Computed values

* trigonal MgH₂CdO₂Cl₂ (P3m1, no. 156): r2SCAN effective mass of electrons 0.42 m_0
* tetragonal Cu₃PtLa₂As₄ (P4̄m2, no. 115): r2SCAN mean Bader atomic volume of lanthanum 21.3 Å^3, mean Bader atomic volume of platinum 21.4 Å^3, mean Bader atomic volume of copper 13.4 Å^3, mean Bader atomic volume of arsenic 20.8 Å^3
* CaLaCoGa (F-43m): HSEsol (remark: not the ground state) electronic density of states near the Fermi level (within about 0.2 eV) 0.473 states/eV per atom, spin polarization near the Fermi level 18.60 %, G_H 29.76 GPa, Young's modulus E in the Hill approximation 74.24 GPa, C11 75.38 GPa, C12 35.73 GPa
* monoclinic V₂O₅ (vanadium pentoxide) (C2/m, no. 12), at T = 600 K: r²SCAN+rVV10 median phonon group velocity (heat-carrying modes, minimum-κ direction) 2.1 km/s, median τ_ph (heat carriers, lowest-κ direction) 1.0 ps
* monoclinic GaZnPd₂Mg (P2₁/m, no. 11): r2SCAN Zn NQCC (absolute value) 5.67 MHz, highest NQR transition frequency for Zn 1.69 MHz, electric field gradient (EFG) V_zz at gallium nuclei -3.91 ×10²¹ V/m², electric field gradient asymmetry η at the gallium nucleus 0.22, Ga NQCC (absolute value) 16.2 MHz, highest NQR transition frequency for Ga 8.16 MHz
* RuRhNiAg (Cmm2): PBEsol mean atomic volume 13.7 A^3/atom
* cubic YOH (F4̄3m, no. 216): SevenNet-0 (machine-learned potential) mean atomic volume 12.5 A^3/atom
* Ni6GaGe (Fm-3m): r2SCAN highest magnetic moment on any atom 0.26 μB, J_s 0.17 T, magnitude of the spin polarisation of the Fermi-level density of states 70 %, ferromagnetic stabilization energy relative to the lowest competing magnetic order 10 meV per magnetic atom
* tetragonal Pt₃CoLa₂As₄ (P4̄m2, no. 115): r2SCAN compression modulus 127 GPa
* chalcopyrite copper gallium sulfide, under uniaxial strain of -1% in the [110] direction: r2SCAN calculated lowest direct bandgap 1.278 eV; vs experimental value: unstrained CuGaS2 (chalcopyrite, I-42d): band gap 2.38 eV (298 K)
* tetragonal Rh₂CaB₂N (I4/mmm, no. 139): r2SCAN electric field gradient (EFG) V_zz at calcium nuclei -1.96 ×10²¹ V/m², electric field gradient asymmetry η at the calcium nucleus 0.00, Ca NQCC (absolute value) 1.93 MHz, highest NQR transition frequency for Ca 0.414 MHz, electric field gradient (EFG) V_zz at rhodium nuclei 11.4 ×10²¹ V/m², electric field gradient asymmetry η at the rhodium nucleus 0.00
* amorphous Al-doped HfO₂ (24 cation % Al): r²SCAN+rVV10 (remark: a learned potential made the glass) harmonic heat capacity at 100 K 0.121 J g⁻¹ K⁻¹, harmonic heat capacity at 150 K 0.184 J g⁻¹ K⁻¹, harmonic heat capacity at 200 K 0.236 J g⁻¹ K⁻¹, harmonic heat capacity at 250 K 0.275 J g⁻¹ K⁻¹, harmonic heat capacity at 300 K 0.305 J g⁻¹ K⁻¹, harmonic heat capacity at 400 K 0.344 J g⁻¹ K⁻¹
* triclinic SnBSe₃ (P1, no. 1): r²SCAN+rVV10 highest lattice vibrational frequency 649 cm⁻¹, highest zone-center longitudinal optical phonon frequency 649 cm⁻¹, mean vibrational frequency 222 cm⁻¹, Debye temperature from the mean phonon frequency 427 K, largest phonon DOS gap 290 cm⁻¹, zero-point energy 41.4 meV/atom
* orthorhombic Cu₄Sc₃Ge₄ (Immm, no. 71): r2SCAN mean atomic volume 15.7 A^3/atom
* cubic AuCo₆Y₁₂ (Im3̄, no. 204): r2SCAN J_s 0.020 T, spin polarization P at the Fermi energy 31 %
* HfZrCSe (P-6m2): HSE06 mean atomic volume 16.0 A^3/atom